Calculated properties

PBE gives cubic Sr3SbO in Pm-3m, No. 221 a unit cell volume (Z = 1) of 135.3 Å³.
r2SCAN gives Ca3Ag4Ga2 in C2/m a volume of the unit cell (Z = 2) of 407.9 Å³.
r2SCAN predicts that monoclinic Rb2ScInO4 in C2/m, No. 12 has a cell volume of 241.8 Å³ and a number of atoms in the cell of 16.
r2SCAN+U predicts that tetragonal CoF3 in I4_1/amd, No. 141 has a unit-cell volume of 522.6 Å³ and a number of atoms in the cell of 32.
HSE06 gives tetragonal ordered Sc2Zr0.5Ti0.5In3 in I4/mmm, No. 139 a unit cell volume of 522.5 Å³ and a number of atoms in the cell of 24.
r2SCAN gives cubic HfPd2Cd in Fm-3m, No. 225 a unit-cell volume of 276.6 Å³ and a number of atoms in the cell of 16.
PET-OMat-S (machine-learned potential) gives rhombohedral AgAu in R-3m, No. 166 a unit cell volume (hexagonal axes) of 107.0 Å³, a number of atoms in the cell of 6 and a volume per atom of 17.83 Å³.
r2SCAN predicts that tetragonal YCo2Sb2 in I4/mmm, No. 139 has a cell volume of 192.8 Å³, a number of atoms in the cell of 10 and a volume per atom of 19.28 Å³.